{"formula": "HfN2Sc", "sg": "I41/amd, No. 141", "xc": "DFT (r2SCAN)", "net magnetic moment [μB/formula unit]": 0.00}
{"formula": "CaCdF6Pb", "sg": "P3m1, No. 156", "xc": "r2SCAN+rVV10", "net magnetic moment [μB/formula unit]": 0.00}
{"formula": "IrSSbSeZn", "sg": "Pca21, No. 29", "xc": "r2SCAN+rVV10", "net magnetic moment [μB/formula unit]": 0.00}
{"formula": "Ba6Br2HfNbO12Sc2", "sg": "P4mm, No. 99", "xc": "r2SCAN+rVV10", "remark": "the magnetic order is undecided", "net magnetic moment [μB/formula unit]": 0.71}
{"formula": "AsAu2GaGe3", "sg": "Fmm2, No. 42", "xc": "DFT (r2SCAN)", "net magnetic moment [μB/formula unit]": 0.00}
{"formula": "BiIn8", "sg": "P-31m, No. 162", "xc": "r2SCAN+rVV10", "net magnetic moment [μB/formula unit]": 0.00}
{"formula": "CeCsMnSe3", "sg": "Cmcm, No. 63", "xc": "r2SCAN+rVV10", "net magnetic moment [μB/formula unit]": 0.00}
{"formula": "BaS3Zn2", "sg": "Pmn21, No. 31", "xc": "DFT (r2SCAN)", "net magnetic moment [μB/formula unit]": 0.00}
{"formula": "AsLiPd", "sg": "P63/mmc, No. 194", "xc": "DFT-PBE", "net magnetic moment [μB/formula unit]": 0.00}
{"formula": "Sn2Ti3V", "sg": "P-6m2, No. 187", "xc": "DFT (r2SCAN)", "net magnetic moment [μB/formula unit]": 0.00}
{"formula": "LaPb2Se5SnTl", "sg": "R3m, No. 160", "xc": "DFT (r2SCAN)", "net magnetic moment [μB/formula unit]": 0.00}
{"formula": "BiIr2SbScTa", "sg": "I-4, No. 82", "xc": "DFT (r2SCAN)", "net magnetic moment [μB/formula unit]": 0.00}
{"formula": "TiIrP", "sg": "F-43m", "xc": "r2SCAN+rVV10", "net magnetic moment [μB/formula unit]": 0.00}
{"formula": "K2NbO6Ru", "sg": "Fm-3m, No. 225", "xc": "hybrid DFT (HSE06)", "net magnetic moment [μB/formula unit]": 0.00}
{"formula": "Cs2N5O15Pt", "sg": "P3221, No. 154", "xc": "DFT (r2SCAN)", "net magnetic moment [μB/formula unit]": 1.00}
{"formula": "MgTi5", "sg": "Cm", "xc": "DFT (r2SCAN)", "net magnetic moment [μB/formula unit]": 0.00}
{"formula": "tungsten oxytrichloride", "sg": "P42/mnm, No. 136", "xc": "DFT (r2SCAN)", "net magnetic moment [μB/formula unit]": 0.00}
{"formula": "titanium oxybromide", "sg": "Pmmn, No. 59", "xc": "r2SCAN0", "remark": "in its own antiferromagnetic order", "net magnetic moment [μB/formula unit]": 0.00}
{"formula": "PbO2", "sg": "R-3m", "xc": "DFT (r2SCAN)", "net magnetic moment [μB/formula unit]": 0.00}
{"formula": "Rh3S12Sc5", "sg": "P-1, No. 2", "xc": "DFT (r2SCAN)", "net magnetic moment [μB/formula unit]": 0.00}
{"formula": "CoW3", "sg": "Fm-3m, No. 225", "xc": "DFT-PBEsol", "remark": "another spin order may be lower", "net magnetic moment [μB/formula unit]": 1.32}
{"formula": "LiRhSn", "sg": "P63/mmc", "xc": "DFT (r2SCAN)", "net magnetic moment [μB/formula unit]": 0.00}
{"formula": "Hf4Ti", "sg": "R-3m, No. 166", "xc": "hybrid DFT (HSE06)", "remark": "another spin order may be lower", "net magnetic moment [μB/formula unit]": 3.98}
{"formula": "rhombohedral chromium(III) chloride", "xc": "DFT (LDA)", "net magnetic moment [μB/formula unit]": 3.0}
{"formula": "LiNb2S4", "sg": "P-3m1, No. 164", "xc": "DFT (r2SCAN)", "net magnetic moment [μB/formula unit]": 0.00}
{"formula": "strontium aluminate", "sg": "Fd-3m, No. 227", "xc": "DFT (r2SCAN)", "net magnetic moment [μB/formula unit]": 0.00}
{"formula": "HfSe5", "sg": "Cmcm", "xc": "r2SCAN+rVV10", "net magnetic moment [μB/formula unit]": 0.00}
{"formula": "BiHf2O8Ta", "sg": "P1, No. 1", "xc": "DFT (r2SCAN)", "net magnetic moment [μB/formula unit]": 0.00}
{"formula": "BrCs2I5MnSr", "sg": "I4mm, No. 107", "xc": "DFT-PBEsol", "remark": "another spin order may be lower", "net magnetic moment [μB/formula unit]": 5.0}
{"formula": "stannite Cu2MnSnS4", "sg": "I-42m", "xc": "DFT-PBE", "remark": "other calculations of this phase find no net moment", "net magnetic moment [μB/formula unit]": 4.91}
{"formula": "rubidium beryllium phosphate", "sg": "Pna21, No. 33", "xc": "DFT (r2SCAN)", "net magnetic moment [μB/formula unit]": 0.00}
{"formula": "B2LaLuO6", "sg": "P21/m, No. 11", "xc": "DFT (r2SCAN)", "net magnetic moment [μB/formula unit]": 0.00}